Calculated properties

Q: What does HSE06 give for monoclinic Ba4TeSeI2 (P2/m, monoclinic)?
A: The calculated bandgap is 0.0 eV.

Task: estimate the GAM result for a Ga-for-Ni substitution (GaNi) (next to 4 Fe, 2 Ni and 6 Pt) in orthorhombic Fe3Co2Pt3Ni4 (Pmm2, orthorhombic) (site fraction 1/16) (remark: doubtful: it includes the strain energy of another functional's geometry).
Answer: energy of substitution -1.0 eV